compound & symmetry & system & functional & remark & result \\
\hline
W7Ge3 & P4/nmm & - & r²SCAN & - & density ρ 16.13 g/cm^3; decomposition energy ΔEd (compound minus competing phases) 87 meV/atom; cohesive energy 6.65 eV/atom; electronic density of states at the Fermi level N(EF) 0.33 per eV per atom \\
Au2Cu2SnSb & I4mm & - & PBEsol & - & E_form -0.08 eV/atom \\
vertical ZrSSe/MoSSe heterostructure of monolayers & - & - & r2SCAN+rVV10 & - & binding energy between the layers 15.75 meV/Å^2; interface spacing 3.505 Å; interfacial dipole step ΔV 0.091 eV \\
Ti6CoNi & I4/mmm & - & r²SCAN & - & Ti-3d N(EF) per eV per Ti atom 0.85; Co-3d N(EF) per eV per Co atom 0.27; Ni-3d N(EF) per eV per Ni atom 0.40 \\
CsHP2O6 & P-1 & - & r2SCAN shifted to the HSE06 gap & - & long-wavelength index of refraction 1.52; high-frequency dielectric constant ε∞ 2.33; n(589 nm) 1.53; long-wavelength birefringence 0.058; birefringence value (Δn) at λ = 589 nm 0.059; Abbe no. 80 \\
ordered Ba0.75Sr0.25O & Cmmm & nitrogen atom occupying an oxygen lattice site (N_O), Wyckoff position 4h (0.26, 0, 0.5) & r2SCAN with HSE06 band edges & - & number of unpaired electrons per defect of charge +1 0.00; number of unpaired electrons per defect of charge 0 1; number of unpaired electrons per defect of charge -1 0.00 \\
K2In2IBr5 & P1 & - & HSE06 & - & E_form -1.29 eV/atom \\
ordered In0.6Ga0.4P0.8Sb0.2 & Cm & - & PBEsol & - & mean atomic volume 24.8 Å^3/atom \\
K2Zn2Si8O19 & C2 & - & r²SCAN & - & max. thickness-shear k² 1.5 %; maximum effective transverse piezoelectric coefficient e31,f 0.22 C/m2; maximum piezoelectric energy-harvesting figure of merit (FOM) 0.94 GPa \\
CaAlSnH & P3m1 & - & r²SCAN & - & theoretical direct gap Eg^dir 1.48 eV; theoretical band gap including spin-orbit coupling 0.59 eV \\
Li2MgSi & F-43m & - & AM05 & doubtful: the gap is so narrow that the bands may be crossed or inverted & theoretical VBM–CBM gap 0.04 eV \\
Mg2Nb2O7 & P-1 & holes & r2SCAN + spin-orbit coupling & - & S (900 K, doping 1e+18 cm⁻³) 813 μV/K; S (900 K, doping 1e+19 cm⁻³) 614 μV/K; S (900 K, doping 1e+20 cm⁻³) 416 μV/K; S (900 K, doping 1e+21 cm⁻³) 219 μV/K \\
ordered SrGe0.5Si0.5 & P21/m & - & r²SCAN & - & reflectance (λ = 450 nm) 40 %; reflectance (λ = 550 nm) 42 %; reflectance (λ = 633 nm) 35 %; reflectance (λ = 650 nm) 34 % \\
C17H13FO4S & P-1 & - & r2SCAN+rVV10 & - & occupation n_2p per C atom 2.7; barycentre of the filled part of the C 2p band referenced to the valence band edge Ev -5.93 eV; occupation n_1s per H atom 0.7; barycentre of the filled part of the H 1s band referenced to the valence band edge Ev -6.52 eV; occupation n_2p per O atom 4.3; barycentre of the filled part of the O 2p band referenced to the valence band edge Ev -5.29 eV \\
Cd5I8 & P2/m & - & HSE06 & - & theoretical direct gap Eg^dir 2.83 eV \\
Tl3Cr2PuSe6 & C2/m & - & r2SCAN+rVV10 & - & Cr–Se nearest-neighbor distance 2.56 Å; Pu–Se nearest-neighbor distance 2.84 Å; Tl–Se nearest-neighbor distance 3.17 Å \\